DFT results

Formula  Space group  Method  Root-mean-square displacement of Ca along one axis at 0 K [Å]  Root-mean-square displacement of Hf along one axis at 0 K [Å]  Root-mean-square displacement of S along one axis at 0 K [Å]
Ca2Hf3S8  C2/m  r²SCAN  0.054  0.035  0.052